Calculated properties

At the DFT (r2SCAN) level, tetragonal InMnGe in I4mm, no. 107 shows a formation energy of 0.15 eV per atom.
According to DFT (r2SCAN), hexagonal Sr3RhC3N3 in P6_3/m, no. 176 has a formation energy of -0.73 eV per atom.
At the r2SCAN+rVV10 level, trigonal Sn2PoS6 in P-31m, no. 162 shows a formation energy of -0.36 eV per atom.
Experiment gives Cr2MgO4 (Fd-3m) a formation enthalpy of -1771.1 kJ/mol (spinel, 298 K). At the revTPSS level, magnesiochromite (Cr2MgO4) shows a formation energy of -2.29 eV per atom.